DFT results

r2SCAN+rVV10 predicts that C8H5FeNO2S (P-1) has a distance to the next valence band of 0.00 eV.
DFT (r2SCAN) gives Li3BiZn2O6 (C2/m) a distance to the next valence band of 0.00 eV.
DFT (r2SCAN) predicts that cubic PbZrO3 (Pm-3m) has a distance to the next valence band of 0.00 eV.
r2SCAN+U predicts that InCoSr₃O₆ (R-3c, No. 167) has a distance to the next valence band of 0.02 eV.
r2SCAN+rVV10 predicts that In(NH3)2F3 (C2/m) has a distance to the next valence band of 0.71 eV.
r2SCAN+rVV10 gives C₈H₈O₃ (P-1, No. 2) a distance to the next valence band of 0.02 eV.
DFT (r2SCAN) predicts that KCdN₃O₆ (R3, No. 146) has a distance to the next valence band of 0.00 eV.
r2SCAN+rVV10 predicts that SrCsSbBr₆ (P312, No. 149) has a distance to the next valence band of 0.80 eV.